Calculated properties

crystal, functional, VBO (film relative to the substrate) [eV], CBO (film relative to the substrate) [eV]
P63/mmc MoTe2(0001) on Fm-3m K2Pt(111), r2SCAN+rVV10 with HSE06 band edges, -0.744, -1.36
Pnnm RuP2(010) on Cmcm MgTi2O5(001), r2SCAN+rVV10 with HSE06 band edges, 1.58, -1.83
orthorhombic In4Se3(010)/tetragonal AlInP2(001) [zincblende (100)] interface, r2SCAN+rVV10 with HSE06 band edges, 0.43, -1.13
I4/mmm Ca4Sb2O(001) on Immm LiC(101), r2SCAN+rVV10 with HSE06 band edges, 2.85, -0.432
cubic Xe(111)/hexagonal CdSe(0001)A interface, r2SCAN+rVV10 with HSE06 band edges, -2.41, 3.10
tetragonal SnO2(100)/orthorhombic Cs2P3(001) interface, r2SCAN+rVV10 with HSE06 band edges, -2.97, -1.51
monoclinic Cu2SiSe3(010)/cubic KCl(110) interface, r2SCAN+rVV10 with HSE06 band edges, 3.00, -2.18
rhombohedral B6P(10-11)/cubic CrN(100) interface, r2SCAN+rVV10 with HSE06 band edges, -0.87, 0.72